compound; space group; theory; reflectance at 450 nm [%]; reflectance at 550 nm [%]; reflectance at 633 nm [%]; reflectance at 650 nm [%]
Ga2La4N; I4/mmm; r²SCAN; 49; 48; 51; 52
Al3NiHf2; P63/mmc; r²SCAN; 50; 52; 51; 51
GaLiGe; P63mc; r²SCAN; 63; 56; 50; 50
Bi2AuPdBa2; P-6m2; r²SCAN+rVV10; 39; 45; 49; 49
Zn2Rh2Mo; Cmmm; r²SCAN; 63; 69; 65; 64
Al3PtLa3Ge2; P-62m; r²SCAN; 51; 54; 52; 52
GaPdLaCa; F-43m; r²SCAN; 52; 52; 42; 42
GaPtCa; P63/mmc; r²SCAN; 54; 55; 54; 56
Y2MgIr4Si3; P-4m2; r²SCAN; 54; 46; 50; 50
NbRuRhIr; Pmmm; r²SCAN; 68; 63; 61; 61
Pd6Mg5Y; P2/m; r²SCAN; 49; 63; 68; 68
Zn8Rh3Ca3; Immm; r²SCAN; 61; 65; 65; 66
AlZnPd2La; I-4m2; r²SCAN; 46; 58; 68; 70
SnZn6Y12; Im-3; r²SCAN; 53; 59; 58; 57
PaOBr2; R3m; r²SCAN+rVV10; 17; 13; 10; 9
AlMnRh2; P4/mmm; r²SCAN; 44; 48; 51; 52
Al5Ga2Sc4; P2/m; r²SCAN; 54; 53; 52; 52
CuPt4Y2Si3; P-4m2; r²SCAN; 39; 48; 51; 51
Ga3CuCa2Ge4; P-4m2; r²SCAN; 56; 57; 56; 57
MgZrPd4Zn2; P4/mmm; r²SCAN; 46; 41; 47; 49
Zn2Au2Sr; I4/mmm; r²SCAN; 73; 69; 73; 73
In3Ir2Ti3; P-62m; r²SCAN; 50; 54; 58; 59
InRhBaGe; P4/nmm; r²SCAN; 45; 47; 55; 56
ScPd7; Fm-3m; r²SCAN; 57; 56; 59; 60
Zn4MnMg; F-43m; r²SCAN; 64; 65; 65; 65
NbHg3F6; P-31m; r²SCAN+rVV10; 62; 65; 66; 66
Al4V2Zr; I4/mmm; r²SCAN; 47; 55; 51; 51
IrV2Nb; Ama2; r²SCAN; 63; 67; 66; 67
BiPd9Hf2; P4/mmm; r²SCAN; 61; 59; 56; 55
RhMgCaGe2; I-4m2; r²SCAN; 45; 39; 40; 41
UBa2Se2S2; I4/mmm; r²SCAN+rVV10; 25; 22; 20; 20
VRh4Pt2; C2/m; r²SCAN; 75; 76; 78; 78